Formula, Space group, Theory, Remark, Result
Ba₃Ru₂O₁₀, #143, r²SCAN, the magnetic order is undecided, net magnetic moment 2.00 μB/formula unit
Bi₂₄O₃₂(BO₄)(BO₃), #146, r²SCAN, -, total spin moment 0.00 μB per formula unit